First-principles data

When S substituting for O (site 3 of 4) in Ge3PO4F3 (space group P1) (12.5% S) is calculated with HISS, the calculated largest spacing between adjacent energy levels near the Fermi level is 5.185 eV and the calculated ε(lowest unoccupied) − ε(highest occupied) is 5.185 eV.